DD-r²SCANH with spin-orbit coupling predicts that Lu₂O₂(O₂) in C2/m has a minimum direct energy gap less the fundamental gap with the dielectric-dependent hybrid DD-r²SCANH of 0.06 eV.
DD-r²SCANH with spin-orbit coupling predicts that NaCuO in I4/mmm has a minimum direct energy gap less the fundamental gap with the dielectric-dependent hybrid DD-r²SCANH of 0.18 eV.
DD-r²SCANH with spin-orbit coupling gives Bi₄CdO₈ in P-1 a minimum direct energy gap less the fundamental gap with the dielectric-dependent hybrid DD-r²SCANH of 0.25 eV.
DD-r²SCANH with spin-orbit coupling gives CdIn₂GeN₄ in I-4 a minimum direct energy gap less the fundamental gap with the dielectric-dependent hybrid DD-r²SCANH of 0.00 eV.